DFT results

compound	symmetry	theory	remark	result
In1 Na1 Rb2 Sb2	Ibam	r2SCAN+rVV10	-	cell volume (24 atoms) 864.2 Å³
Cu1 Mo2	P-3m1	DFT (PBEsol)	-	cell volume (Z = 4) 172.8 Å³
Fe1 O24 P6 V5	P1	r2SCAN+U	-	cell volume (36 atoms) 427.3 Å³
Ag3 Ca2	Immm	DFT (PBEsol)	-	cell volume (10 atoms) 234.6 Å³; volume per atom 23.46 Å³
WP	I41md	SevenNet-0 (machine-learned potential)	-	cell volume 117.1 Å³; number of atoms in the cell 8; volume per atom 14.64 Å³
Li2 Si1 Sr1 Te4	I222	WC	-	cell volume 469.4 Å³; number of atoms in the cell 16
Ge1 Se2 Sn1 Te2	P1	DFT (PBEsol)	-	cell volume 189.4 Å³; number of atoms in the cell 6
Al1 Ca1 Ga1 Te4	P4/nbm	DFT (PBEsol)	-	cell volume 420.2 Å³; number of formula units Z 2; volume per atom 30.02 Å³
Mg1 Pb2 S4 Sn1	P2/m	TM	-	cell volume 186.8 Å³; number of atoms in the cell 8
Co1 Fe3 Ta4 V4	P4/nbm	HSE12	doubtful: the cell isn't fully relaxed	cell volume (24 atoms) 335.5 Å³
MgAs2O6	P-31m	SevenNet-l3i5 (machine-learned potential)	-	cell volume 94.23 Å³; number of formula units Z 1
Ag1 Al1 F6 In2	Fm-3m	LAK	-	cell volume 627.9 Å³; number of atoms in the cell 40; volume per atom 15.70 Å³
Hf3 N4 Ru1	Cmmm	HISS	doubtful: the cell's symmetry or starting geometry may have kept it from a lower structure	cell volume (16 atoms) 182.1 Å³
Ag3 Pd5	Cmmm	rMS-RPBEl	-	cell volume (16 atoms) 250.0 Å³
Ge3 H3 Lu1 O6	R3m	DFT (PBEsol)	-	cell volume (hexagonal axes, Z = 3) 542.9 Å³
Ag5 Ba1	F-43m	r2SCAN meta-GGA	-	cell volume 526.8 Å³; number of formula units Z 4
Na1 Nb1 Se2	P63/mmc	r2SCAN+rVV10	-	cell volume (8 atoms) 161.2 Å³; volume per atom 20.15 Å³
Cd1 Li1 Rb1 Se2	I-4m2	r2SCAN meta-GGA	-	cell volume (10 atoms) 271.8 Å³; volume per atom 27.18 Å³
Ge1 P1 W2	Cmm2	r2SCAN meta-GGA	-	cell volume 116.3 Å³; number of atoms in the cell 8
chalcopyrite silver thiogallate	-	N12	-	cell volume 336.4 Å³; number of atoms in the cell 16
B1 H1 O9 P2 Rb1 V1	P21/c	r2SCAN+U	-	cell volume 747.0 Å³; number of formula units Z 4
Se4 Ta1 W1	Pmma	r2SCAN+rVV10	-	cell volume (12 atoms) 257.0 Å³
CdHg6Te7	R3m	Stillinger-Weber (force field)	-	cell volume (hexagonal axes, Z = 3) 1417 Å³
Zn5HgO6	C2/m	HSE06 hybrid DFT	-	cell volume 253.4 Å³; number of atoms in the cell 24